crystal	space group	case	functional	result
Rb₂SbF₅ (rubidium pentafluoroantimonate)	Cmcm	(001) slab, slab thickness = 16.9 Å	r2SCAN	surface ionization potential 6.4 eV
Tl₂UCl₆	C2/m	-	r2SCAN+U	N_V (300 K) 5e+20 per cm³; spacing between the uppermost valence band and the next one of like spin 0.05 eV; energy distance to the opposite-spin VBM 1.44 eV